DFT results

- Y2ZrPd3Al3 (Amm2): DFT (r2SCAN) reflectance (λ = 450 nm) 53 %, reflectance (λ = 550 nm) 56 %, reflectance (λ = 633 nm) 53 %, reflectance (λ = 650 nm) 52 %
- cubic NbNi4Pd (#216): DFT (r2SCAN) reflectance (λ = 450 nm) 64 %, reflectance (λ = 550 nm) 60 %, reflectance (λ = 633 nm) 64 %, reflectance (λ = 650 nm) 65 %
- TaV2Pt (P42/mmc): DFT (r2SCAN) reflectance (λ = 450 nm) 61 %, reflectance (λ = 550 nm) 63 %, reflectance (λ = 633 nm) 64 %, reflectance (λ = 650 nm) 64 %
- Zn13Al3 (Amm2): DFT (r2SCAN) reflectance (λ = 450 nm) 87 %, reflectance (λ = 550 nm) 87 %, reflectance (λ = 633 nm) 85 %, reflectance (λ = 650 nm) 85 %
- LaNiCuAl2 (P4/nmm): DFT (r2SCAN) reflectance (λ = 450 nm) 52 %, reflectance (λ = 550 nm) 52 %, reflectance (λ = 633 nm) 57 %, reflectance (λ = 650 nm) 59 %
- rhombohedral ordered MgGa0.5Al1.5 (#166): DFT (r2SCAN) reflectance (λ = 450 nm) 84 %, reflectance (λ = 550 nm) 83 %, reflectance (λ = 633 nm) 81 %, reflectance (λ = 650 nm) 81 %
- tetragonal Ti5RuRh4 (#123): DFT (r2SCAN) reflectance (λ = 450 nm) 50 %, reflectance (λ = 550 nm) 45 %, reflectance (λ = 633 nm) 45 %, reflectance (λ = 650 nm) 44 %
- hexagonal LaMg2Zn3 (#191): DFT (r2SCAN) reflectance (λ = 450 nm) 59 %, reflectance (λ = 550 nm) 71 %, reflectance (λ = 633 nm) 69 %, reflectance (λ = 650 nm) 68 %
- Ni2Rh5Pt (I4/mmm): DFT (r2SCAN) reflectance (λ = 450 nm) 74 %, reflectance (λ = 550 nm) 77 %, reflectance (λ = 633 nm) 79 %, reflectance (λ = 650 nm) 79 %
- monoclinic Y8CoIr2 (#12): DFT (r2SCAN) reflectance (λ = 450 nm) 50 %, reflectance (λ = 550 nm) 52 %, reflectance (λ = 633 nm) 50 %, reflectance (λ = 650 nm) 51 %
- hexagonal PuHSe (#187): DFT (r2SCAN) reflectance (λ = 450 nm) 28 %, reflectance (λ = 550 nm) 24 %, reflectance (λ = 633 nm) 23 %, reflectance (λ = 650 nm) 23 %
- Fe3RhO (Pm-3m): DFT (r2SCAN) reflectance (λ = 450 nm) 64 %, reflectance (λ = 550 nm) 52 %, reflectance (λ = 633 nm) 55 %, reflectance (λ = 650 nm) 55 %